With r²SCAN+rVV10, we obtain for Y2NiSnSe6 (space group Pnma) a cell volume per atom of 23.2 Å^3/atom.
Calculations on the (100) surface of SrV3O8 (space group C2/m) (8.6 Å film) with r2SCAN yield a magnetization M of 0.08 μ_B/atom.